Computed values

| Crystal | Space group | Theory | Remark | Result |
|---|---|---|---|---|
| trigonal PbY2I2 | P-3m1, trigonal | r2SCAN+rVV10 | - | volume of the unit cell (Z = 1) 178.0 Å³ |
| tetragonal Ca2CuNiN2 | P4_2/mnm, tetragonal | DFT (r2SCAN) | - | volume of the unit cell (12 atoms) 178.8 Å³; volume per atom 14.90 Å³ |
| cubic Ba2SrIrO6 | Fm-3m, cubic | MACE-MPA-0 (machine-learned potential) | not the ground state | unit cell volume 651.4 Å³; number of atoms in the cell 40 |
| cubic RbCdF3 | - | DFT (r2SCAN) | - | conventional cell volume 86.05 Å³; number of atoms in the cell 5; volume per atom 17.21 Å³ |
| triclinic Ba8Cu3(HAsO4)(AsO4)6(SO4) | P1, triclinic | r2SCAN+U | - | unit cell volume 896.0 Å³; number of formula units Z 1 |
| Cu2TeCl2 | R3 | r2SCAN+rVV10 | - | cell volume (hexagonal axes) 1158 Å³; number of formula units Z 9 |
| monoclinic Cu2CoRhAl7 | C2, monoclinic | DFT (r2SCAN) | - | volume of the unit cell 300.9 Å³; number of atoms in the cell 22 |
| cubic Be4SeO3 | P-43m, cubic | PET-OMat-S (machine-learned potential) | - | conventional cell volume (8 atoms) 74.88 Å³ |
| cubic Sc2CdIn | Fm-3m, cubic | hybrid DFT (HSE06) | - | volume of the conventional unit cell (Z = 4) 354.4 Å³ |
| rhombohedral Bi3Se4 | R-3m, rhombohedral | r2SCAN+rVV10 | - | unit cell volume (hexagonal axes) 610.7 Å³; number of atoms in the cell 21 |
| tetragonal BaMgIn3 | I4mm, tetragonal | HSEsol | - | unit cell volume 285.4 Å³; number of atoms in the cell 10; volume per atom 28.54 Å³ |
| Eu2RhPd | Pmma | DFT (r2SCAN) | - | cell volume V 194.6 Å³; number of atoms in the cell 8 |
| Nb4IrRhAl6 | P-3m1 | PET-OMat-S (machine-learned potential) | - | cell volume 188.7 Å³; number of atoms in the cell 12 |
| YAgZrS4 | Imma | PET-OMAD-S+D3(BJ) (machine-learned potential) | - | unit cell volume (28 atoms) 614.0 Å³ |
| orthorhombic In3GaP4 | Amm2, orthorhombic | DFT-PBE | - | unit cell volume 407.2 Å³; number of formula units Z 2; volume per atom 25.45 Å³ |
| DyTi2Co2 | I4/mmm | DFT-PBEsol | - | unit-cell volume (Z = 2) 162.7 Å³; volume per atom 16.27 Å³ |
| Li3Cd8VS12 | P-4 | DFT (r2SCAN) | - | conventional cell volume (24 atoms) 571.0 Å³; volume per atom 23.79 Å³ |
| tetragonal Ti2VCN2 | I4mm, tetragonal | DFT-PBEsol | - | unit cell volume (Z = 2) 110.2 Å³; volume per atom 9.182 Å³ |
| orthorhombic AuCu2Al | Pmmm, orthorhombic | DFT-PBEsol | - | unit cell volume 54.82 Å³; number of atoms in the cell 4; volume per atom 13.70 Å³ |
| monoclinic Al2Te3 | Cc, monoclinic | DFT (r2SCAN) | - | unit cell volume 650.8 Å³; number of formula units Z 4 |
| orthorhombic RuPtAuCu | Pmm2, orthorhombic | PET-OMat-S (machine-learned potential) | - | unit-cell volume (Z = 1) 59.78 Å³; volume per atom 14.94 Å³ |
| triclinic Mg4Sn3GeP8 | P1, triclinic | hybrid DFT (HSE06) | - | cell volume V 387.6 Å³; number of formula units Z 1 |
| monoclinic SnSi2Ge6C | Cm, monoclinic | hybrid DFT (HSE06) | - | cell volume 415.5 Å³; number of formula units Z 2 |
| Ir4Co | R-3m | N12 | - | volume of the conventional unit cell (hexagonal axes) 202.3 Å³; number of atoms in the cell 15; volume per atom 13.48 Å³ |
| monoclinic Rb2Cu3VF10 | C2/m, monoclinic | PBE+U | - | volume of the conventional unit cell 500.5 Å³; number of atoms in the cell 32; volume per atom 15.64 Å³ |
| cubic CoW | Pm-3m, cubic | SCAN | not the ground state | conventional cell volume 26.48 Å³; number of formula units Z 1 |
| tetragonal BaPbSn2O6 | I-42m, tetragonal | SevenNet-0 (machine-learned potential) | - | unit-cell volume 287.3 Å³; number of formula units Z 2 |
| orthorhombic Sc4As2Se3 | Immm, orthorhombic | DFT (r2SCAN) | - | unit cell volume (Z = 2) 406.6 Å³; volume per atom 22.59 Å³ |
| tetragonal KAlTe2 | I4/mcm, tetragonal | PET-OMAD-S (machine-learned potential) | - | volume of the conventional unit cell 496.9 Å³; number of atoms in the cell 16 |
| WFe2Pt3 | P4/mmm | DFT-PBEsol | - | unit cell volume 83.98 Å³; number of atoms in the cell 6 |
| hexagonal RbLuS2 | P6_3/mmc, hexagonal | hybrid DFT (HSE06) | - | cell volume 212.0 Å³; number of formula units Z 2 |
| orthorhombic Sr2Pt6GeP | Pmmn, orthorhombic | DFT (r2SCAN) | - | volume of the conventional unit cell 394.6 Å³; number of formula units Z 2 |